{"compound": "AuAsO4", "space_group": "C2/c", "system": "Si on As's site, in equilibrium with the phases into which the crystal would decompose", "method": "r²SCAN with HSE06 band edges", "E_form (E_F at midgap) [eV]": 2.00}
{"compound": "Ag3VTe4", "space_group": "Pmn2_1, orthorhombic", "method": "r²SCAN+rVV10", "ΔE_f [eV atom⁻¹]": -0.1}
{"compound": "Tl2Zn(SeO4)2·6H2O", "space_group": "P2_1/c, monoclinic", "method": "r2SCAN", "shear modulus G [GPa]": 8.8, "Young's modulus (Y) [GPa]": 23.9, "Poisson's ratio": 0.35, "crystallographic density D_x [g/cm³]": 4.06, "hydrostatic bulk modulus [GPa]": 26.4, "universal anisotropic index": 1.0}
{"compound": "V2RhPtH", "space_group": "P4/mmm, tetragonal", "method": "r2SCAN", "V spin moment magnitude (with SOC) [Bohr magnetons]": 0.74}
{"compound": "brannerite-type ZnV2O6", "system": "zinc vacancy", "method": "HSE06", "transition level ε(4+/3+) measured from the VBM [eV]": 0.42, "transition level ε(4+/3+) measured down from the CBM [eV]": 3.56, "transition level ε(3+/2+) measured from the VBM [eV]": 0.85, "transition level ε(3+/2+) measured down from the CBM [eV]": 3.14}
{"compound": "NaBi3O2(PO4)2", "space_group": "P1, triclinic", "method": "r2SCAN", "oxygen 2p occupation number per atom": 5.0, "VBM-referenced center of mass of the occupied O 2p partial DOS [eV]": -2.70}
{"compound": "BaAgAuF6", "space_group": "C2, monoclinic", "method": "r²SCAN shifted to the HSE06 gap", "n(0)": 1.88, "electronic part of the relative permittivity (ε_el)": 3.55, "refractive index n (λ = 589 nm)": 2.57, "long-wavelength Δn": 0.489, "double refraction for 589 nm light": 1.846, "direct absorption onset at α = 1 μm⁻¹ [eV]": 2.01}
{"compound": "HfTa3N6 (10-1)", "space_group": "P2_1/m, monoclinic", "method": "r2SCAN", "specific surface energy [J m-2]": 1.5}
{"compound": "Ba3Ag4Au2", "space_group": "C2/m, monoclinic", "method": "r2SCAN", "mean Ba Bader volume [Å³]": 28.0, "mean Ag Bader volume [Å³]": 28.4, "mean Au Bader volume [Å³]": 32.6}
{"compound": "C20H25NO5", "space_group": "P1, triclinic", "method": "r²SCAN+rVV10", "bulk modulus K [GPa]": 12}
{"compound": "C19H15N3O", "space_group": "P-1", "method": "r²SCAN+rVV10", "carbon 2p occupation number per atom": 2.7, "VBM-referenced center of mass of the occupied C 2p partial DOS [eV]": -5.44, "hydrogen 1s occupation number per atom": 0.7, "VBM-referenced center of mass of the occupied H 1s partial DOS [eV]": -5.86, "oxygen 2p occupation number per atom": 4.1, "VBM-referenced center of mass of the occupied O 2p partial DOS [eV]": -4.90}
{"compound": "CaTi2NbIn2", "space_group": "P4/mmm", "system": "spin-orbit: if heavy", "method": "r²SCAN with the coupling to phonons", "Sommerfeld coefficient γ (r2SCAN, SOC-corrected where applicable) [mJ/(mol K²)]": 16.66}